{"formula": "K2MnAs2O7", "sg": "No. 113", "xc": "r2SCAN+U", "density [g/cm³]": 3.25, "energy above competing phases [meV/atom]": -11}
{"formula": "Ba3Te2O9", "sg": "No. 194", "case": "mobile electrons", "xc": "r2SCAN+SOC", "Seebeck coefficient at 600 K (doping 1e+18 per cm³) [μV/K]": -496, "Seebeck coefficient at 600 K (doping 1e+19 per cm³) [μV/K]": -301, "Seebeck coefficient at 600 K (doping 1e+20 per cm³) [μV/K]": -124}
{"formula": "ordered ScGa0.2Al0.8", "sg": "No. 123", "xc": "DFT (r2SCAN)", "resistivity times mean free path along worst axis [×10⁻¹⁶ Ω m²]": 24.4}
{"formula": "K2HgBr3Cl", "sg": "No. 8", "xc": "RS-DDH", "theoretical smallest direct gap [eV]": 4.677}
{"formula": "NaBa4B3N6", "sg": "No. 229", "xc": "DFT (r2SCAN)", "bulk over shear modulus": 2.13, "longitudinal sound speed [km/s]": 4.89, "transverse sound speed [km/s]": 2.63, "mean sound speed [km/s]": 2.93, "Debye temperature [K]": 335, "minimum lattice thermal conductivity [W/(m K)]": 0.83}
{"formula": "Ag2Zn2TeO6", "sg": "No. 12", "case": "for T = 300 K", "xc": "DFT (r2SCAN)", "lattice thermal conductivity within one 100 nm grain (a) [W/(m K)]": 3.3, "lattice thermal conductivity within one 100 nm grain (b) [W/(m K)]": 3.2, "lattice thermal conductivity within one 100 nm grain (c) [W/(m K)]": 4.4}
{"formula": "CaIr2As2", "sg": "No. 154", "xc": "hybrid DFT (HSE06)", "theoretical band gap [eV]": 0.67}
{"formula": "C10H18CaCl2F2N2O4", "sg": "P21", "xc": "r2SCAN+rVV10", "theoretical least direct gap [eV]": 5.16}
{"formula": "SrHfO3", "sg": "Pnma", "case": "O vacancy, site 4c at 0.48 0.25 0.57", "xc": "r2SCAN with HSE06 band edges", "remark": "further charges may be stable", "unpaired electrons (charge +2)": 0.00, "unpaired electrons (charge +1)": 1, "unpaired electrons (charge 0)": 0.00}
{"formula": "ordered YGa0.75Al0.25", "sg": "No. 25", "case": "neutral native Al interstitial (Al(i)), 32-atom host supercell", "xc": "DFT (PBEsol)", "remark": "doubtful: a label or description may not fit the structure that was computed", "density of states within about 0.4 eV of the Fermi level [states/eV per atom]": 0.807}
{"formula": "Y5Al2Sb2", "sg": "No. 64", "xc": "r2SCAN+rVV10", "theoretical band gap with spin-orbit coupling [eV]": 0.00}
{"formula": "Zn4Te3Se", "sg": "P-43m", "case": "Te on Zn's site", "xc": "r2SCAN+rVV10 with HSE06 band edges", "unpaired electrons (charge +2)": 0.00, "unpaired electrons (charge +1)": 1, "unpaired electrons (charge 0)": 0.00, "unpaired electrons (charge -1)": 1, "unpaired electrons (charge -2)": 0.00}
{"formula": "Ba5Ge2Sb", "sg": "No. 140", "xc": "DFT (r2SCAN)", "elastic constant (C11) [GPa]": 55.9, "elastic constant (C12) [GPa]": 16.3, "elastic constant (C13) [GPa]": 17.8, "elastic constant (C33) [GPa]": 37.3, "elastic constant (C44) [GPa]": 18.4, "elastic constant (C66) [GPa]": 19.7}
{"formula": "In7AlAs8", "sg": "F-43m", "xc": "r2SCAN+rVV10", "electrons per atom (filled shells, In 5s)": 1.0, "band centre from the valence band top (filled shells, In 5s) [eV]": -5.85, "electrons per atom (filled shells, In 5p)": 1.7, "electrons per atom (filled shells, Al 3p)": 1.7, "electrons per atom (filled shells, As 4s)": 1.5, "band centre from the valence band top (filled shells, As 4s) [eV]": -10.65}
{"formula": "CuSb", "sg": "Cmcm", "xc": "DFT (r2SCAN)", "states at the Fermi level [per eV per atom]": 0.32}
{"formula": "CoSeO4·5H2O", "sg": "No. 2", "xc": "r2SCAN+U+rVV10", "electron mass (at 26° from the normal to the ac plane) [m_e]": 0.71, "electron mass (at 20° from a) [m_e]": 0.77, "electron mass (at 22° from c) [m_e]": 0.84}
{"formula": "HfZrTi6Mn4", "sg": "I4/mmm", "case": "at 15 GPa", "xc": "r2SCAN+rVV10+SOC", "remark": "doubtful: the average over energy may be far from the value at the Fermi level itself, and can even change the other way", "density of states within about 0.4 eV of the Fermi level [states/eV per atom]": 1.032}
{"formula": "NaIr4P12", "sg": "No. 204", "xc": "DFT (r2SCAN)", "states at the Fermi level [per eV per atom]": 0.47}
{"formula": "RbKCu2F8", "sg": "No. 82", "xc": "DFT (r2SCAN)", "volume [Å³/atom]": 14.8}
{"formula": "Ca4PbSn", "sg": "No. 123", "case": "Sn-119 Moessbauer spectrometry", "xc": "DFT (r2SCAN)", "isomer shift against CaSnO3 or SnO2 (Sn) [mm/s]": 1.75, "quadrupole splitting (Sn) [mm/s]": 0.01, "field gradient Vzz (Sn) [×10²¹ V/m²]": -0.147, "field gradient's asymmetry (Sn)": 0.00}
{"formula": "Zr3N", "sg": "No. 65", "xc": "DFT (r2SCAN)", "theoretical band gap [eV]": 0.00}
{"formula": "CsInO", "sg": "No. 64", "xc": "r2SCAN+rVV10", "absorption of a small sphere in water (400 to 700 nm) [μm²/μm³]": 25, "absorption of a small sphere in water (700 to 1350 nm) [μm²/μm³]": 3.4}
{"formula": "TiRe4N3", "sg": "No. 187", "case": "gap: HSE06, wavelength: 365, period: 100, width: 27, height: 150", "xc": "Meep, on r2SCAN", "wire-grid extinction ratio at 365 nm [dB]": 50.6, "wire-grid transmittance at 365 nm [%]": 66}
{"formula": "Ta2VO6", "sg": "No. 136", "case": "Li dopant on a vanadium site (Li(V)), 1 of 4 replaced", "xc": "DFT (PBEsol)", "remark": "not the ground state", "net spin moment of the cell [μB]": 8, "largest spin moment on one atom [μB]": 1.868}